Calculated properties

crystal; symmetry; theory; result
Cu5Te4; Pmm2, no. 25; r²SCAN; "unit cell volume 204.8 Å³; number of formula units Z 1"
rock-salt SeSr; Fm-3m, no. 225; PET-MAD-S 1.6+D3(BJ) (machine-learned potential); "conventional cell volume (8 atoms) 242.1 Å³; volume per atom 30.26 Å³"
CaF2-type CoSi2; -; B3LYP; "cell volume V 153.7 Å³; number of formula units Z 4; volume per atom 12.81 Å³"
CuInSO; C2/m; r²SCAN; "unit-cell volume 280.0 Å³; number of formula units Z 4"
La2Zn5Al3; P-4m2; r²SCAN; "unit cell volume 199.0 Å³; number of formula units Z 1"
Cu2MnSn; Fm-3m, no. 225; r²SCAN; volume of the unit cell (Z = 4) 238.4 Å³
zircon-type BNbO4; -; GGA-PBE; "volume of the conventional unit cell 217.5 Å³; number of atoms in the cell 24"
InN; -; GGA-PBEsol; "conventional cell volume (Z = 2) 62.00 Å³; volume per atom 15.50 Å³"
GeN2SiTa4; P-6m2, no. 187; GGA-PBEsol; "unit-cell volume 108.2 Å³; number of formula units Z 1; volume per atom 13.52 Å³"
BaH3Na; Pnma, no. 62; r²SCAN; unit cell volume (Z = 4) 324.4 Å³
Si; Pnna, no. 52; r²SCAN; "cell volume 412.8 Å³; number of atoms in the cell 20"
B82 InNi2; -; PET-OMat-S (machine-learned potential); unit cell volume (Z = 2) 84.05 Å³